Calculated properties

Q: What does r²SCAN+rVV10 give for C₈H₁₆CdCl₄N₆O₂ in P1̄?
A: The E above hull is 142 meV/atom, the crystal binding energy relative to isolated atoms is 4.25 eV per atom and the volumetric mass density is 1.96 g cm⁻³.

Q: What does r²SCAN + SOC give for conduction electrons in PbTi₂O₆ in C2/m?
A: The thermoelectric power (TEP) at 900 K with doping of 1e+18 per cubic centimetre is -639 μV/K, the thermoelectric power (TEP) at 900 K with doping of 1e+19 per cubic centimetre is -443 μV/K, the thermoelectric power (TEP) at 900 K with doping of 1e+20 per cubic centimetre is -255 μV/K and the thermoelectric power (TEP) at 900 K with doping of 1e+21 per cubic centimetre is -102 μV/K.

Task: estimate the r²SCAN+U result for NiScTeO6 in P42nm.
Answer: energy offset ΔE to the next same-spin valence band 0.23 eV

Task: estimate the r²SCAN result for Y3Fe4Rh2Ge2Si4 in I4/mmm.
Answer: V/N 16.3 A^3/atom

Task: estimate the r²SCAN result for TaVGeC in P63mc.
Answer: average Bader charge of Ta 1.47 e, average Bader charge of V 1.28 e, average Bader charge of Ge -0.86 e and average Bader charge of C -1.89 e

Task: estimate the r²SCAN+rVV10 result for the 1L α-In₂Se₃ (tetrahedral In down)/Ag(111) interface.
Answer: unrelaxed W_sep 0.555 J/m², monolayer–substrate separation 2.723 Å, contact work function 4.357 eV and ΔE_vac on adding the sheet 1.156 eV

Q: What does r²SCAN give for SrLa₃VO₈ in Cmcm?
A: The energy spacing of the two uppermost valence bands is 0.00 eV.

Task: estimate the r²SCAN result for Ca₃Ga₂N₄ in C2/m.
Answer: number of electrons in occupied 4s states per Ga atom 0.8, occupied Ga 4s band center relative to the valence band maximum -7.41 eV, number of electrons in occupied 4p states per Ga atom 1.0, occupied Ga 4p band center relative to the valence band maximum -3.06 eV, number of electrons in occupied 2p states per N atom 4.5 and occupied N 2p band center relative to the valence band maximum -2.00 eV

Task: estimate the BEEF-vdW result for neutral interstitial Ag in FrAg₃S₂ in P3̄m1 (periodic cell with 36 atoms) (remark: doubtful: the moment doesn't fit the electron count, so bands are partly filled on this k-mesh).
Answer: net spin magnetisation per cell 0.557 Bohr magnetons and maximum site-projected spin moment 0.103 Bohr magnetons

Q: What does r²SCAN give for Zr₂V₃Si in P6₃/mmc?
A: The CIELAB lightness L* is 78, the a* (CIELAB colour) is 2, the yellowness (b*) is 1 and the C* is 2.

Task: estimate the ensemble Monte Carlo (on r²SCAN's valleys corrected by HSE06) result for HgGa2Se2 in R-3m.
Answer: drop in electron drift velocity from its peak to its value at twice the peak field 17 %, electron peak velocity v_peak 0.64 10⁷ cm/s, E-field to attain 90% of max. electron velocity 41 kV/cm, Monte Carlo electron mobility along the field 230 cm²/Vs, ensemble-averaged electron energy at a field strength of 100 kV/cm 0.247 eV and average electron velocity over the first 50 nm at 100 kV/cm 0.84 10⁷ cm/s

Q: What does r²SCAN give for LaSiF in Cmcm?
A: The number of electrons in occupied 5d states per La atom is 1.7, the band center ε_5d − EF of occupied La states is -3.70 eV, the number of electrons in occupied 4f states per La atom is 0.2, the band center ε_4f − EF of occupied La states is -2.95 eV, the number of electrons in occupied 3p states per Si atom is 2.9 and the band center ε_3p − EF of occupied Si states is -2.87 eV.

Task: estimate the r²SCAN result for AgSnAsS₄ in Imma.
Answer: E above hull 53 meV/atom, crystal binding energy relative to isolated atoms 3.23 eV per atom, volumetric mass density 4.60 g cm⁻³ and ΔEf with SOC -0.256 eV per atom

Task: estimate the learned potential, on a structure that it relaxed and DFT didn't result for the (100) surface of TiTaAl₂ in P4/mmm.
Answer: CO adsorption energy E_ads by machine-learned force field (MLFF-optimised geometry, not re-optimised with DFT) -1.64 eV

Q: What does r²SCAN give for CdAlSbS in R3m?
A: The total magnetic moment per atom is 0.00 μ_B/atom.

Task: estimate the r²SCAN+rVV10 with HSE06 band edges result for an Al atom occupying a Be lattice site in MgBeSn₂As₄ in I4̄.
Answer: (+1/0) thermodynamic transition level above the valence band edge 1.26 eV and (+1/0) thermodynamic transition level below the conduction band edge 0.01 eV

Task: estimate the G0W0 from r²SCAN (with r²SCAN's spin-orbit coupling added) result for RbLuO₂ in R3̄m.
Answer: computed lowest direct energy gap at the G0W0 level including spin–orbit interaction 5.65 eV and computed G₀W₀+SOC gap difference Eg(direct) − Eg(fundamental) 0.00 eV

Q: What does HSE06 + SOC give for conduction electrons in Mg₂ZnN₂ in C2/m?
A: The highest power factor normalised by the relaxation time at room temperature is 2.0 ×10¹⁰ W/(m K² s), the highest power factor normalised by the relaxation time at 600 K is 5.5 ×10¹⁰ W/(m K² s) and the highest power factor normalised by the relaxation time at 900 K is 9.9 ×10¹⁰ W/(m K² s).

Q: What does r²SCAN+rVV10 give for Cmce Ba5Sb4(001) on I4/mmm Rb2CaH4(001)?
A: The interfacial work of separation is 0.386 J/m², the shortest interatomic distance across the interface is 2.72 Å and the interface dipole barrier is 0.329 eV.

Task: estimate the r²SCAN+rVV10 result for a-Se₅₅Ge₃₃As₁₂ (remark: a learned potential made the glass).
Answer: harmonic heat capacity at 100 K 0.221 kJ/(kg K), harmonic heat capacity at 150 K 0.267 kJ/(kg K), harmonic heat capacity at 200 K 0.289 kJ/(kg K), harmonic heat capacity at 250 K 0.302 kJ/(kg K), harmonic heat capacity at room temperature 0.309 kJ/(kg K) and harmonic heat capacity at 400 K 0.316 kJ/(kg K)

Task: estimate the r²SCAN+U result for Mg₃₀CoSnO₃₂ in P4/mmm.
Answer: hole mass parallel to the c-axis 1.6 m0

Q: What does r²SCAN + SOC give for Nb₂Ir₂InSb in I4̄2d (remark: The undoped crystal's own electrons and holes change the coefficient by 10 μV/K or more up to 10¹⁸ per cm³ at 600 K and up to 10¹⁹ at 900 K, and the second set's often at heavier doping and lower temperature too. Those values, of which some even have their sign reversed, hang on the gap, and on giving electrons and holes the same relaxation time. HSE06 gives these bands a gap of 1.00 eV)?
A: The undoped electrical conductivity over relaxation time at room temperature is 2.7e-05 ×10¹⁸ per Ω m s, the undoped electrical conductivity over relaxation time at 600 K is 0.021 ×10¹⁸ per Ω m s and the undoped electrical conductivity over relaxation time at 900 K is 0.26 ×10¹⁸ per Ω m s.

Q: What does r²SCAN give for CeEu2Si4 in Immm?
A: The Ce 5d contribution to N(EF) in states per eV per Ce atom is 0.27, the Ce 4f contribution to N(EF) in states per eV per Ce atom is 1.42, the Eu 5d contribution to N(EF) in states per eV per Eu atom is 0.51, the Eu 4f contribution to N(EF) in states per eV per Eu atom is 0.67 and the Si 3p contribution to N(EF) in states per eV per Si atom is 0.16.

Q: What does r²SCAN with HSE06 band edges give for a vacant La site in LaPdSbO₆ in P312 (Δμ from equilibrium with the host's decomposition products)?
A: The formation energy (charge -3, Fermi level at VBM) is 10.45 eV.

Q: What does r²SCAN give for Ca₂RhIr₃ in R3̄m?
A: The Neel temperature is 52 K, the T_ord (mean field) is 65 K, the θCW is 58 K and the spin wave (SW) bandwidth WSW is 242 meV.

Task: estimate the r²SCAN result for Y₂CuSi in P2₁/m.
Answer: N(EF) 0.51 per eV per atom

Task: estimate the r²SCAN result for Ba₂Sr₃In₅Sn in P6̄m2.
Answer: average Bader charge of Ba 1.12 e, average Bader charge of Sr 1.30 e, average Bader charge of In -0.78 e and average Bader charge of Sn -2.26 e

Task: estimate the r²SCAN+rVV10 result for Pnnm CrB4(001) on P42/n Nb3Si(110).
Answer: interfacial work of separation 5.10 J/m², shortest interatomic distance across the interface 2.25 Å and ΔΦ (CrB₄ relative to Nb₃Si) 0.59 eV

Q: What does r²SCAN give for Y2PdAl in P4/mmm?
A: The V/N is 22.5 A^3/atom.

Task: estimate the LDA result for Ba₃Ti₃PO₈ in P1 (dopants far apart).
Answer: computed maximum gap around the Fermi energy 0.924 eV and computed ε(lowest unoccupied) − ε(highest occupied) 0.924 eV

Q: What does r²SCAN give for DyFe4Al8 in I4/mmm?
A: The energy of the lowest non-altermagnetic order relative to the lowest altermagnetic order is -4.6 meV per magnetic atom.

Task: estimate the r²SCAN result for CaGa₃Al₄ in P4/mmm.
Answer: N(EF) 0.19 per eV per atom